DFT results

## Cs3Nd2ScTe6 (C2/m)
r²SCAN+rVV10 shifted to the HSE06 gap results
remark: 4f levels left out
calculated absorption onset energy minus bandgap: 0.73 eV
optical absorption edge at 10 μm⁻¹ (direct transitions only): 2.61 eV
optical absorption coefficient for vertical transitions at a wavelength of 589 nm: 0.00 per μm
ideal solar cell efficiency η (thickness L = 0.5 μm, direct absorption): 8.4 %

## Ta4TiB6 (Cmmm)
r2SCAN meta-GGA results
(ρλ)_max (worst transport axis): 19.6 ×10⁻¹⁶ Ω m²

## BaLiBO3 (P21/c)
r2SCAN meta-GGA results
compression modulus: 72 GPa

## MnCo (Pm-3m), (111) surface, ending in half a plane of Co over Mn
r2SCAN meta-GGA results
direction-averaged surface stress (tensile positive): -0.3 N/m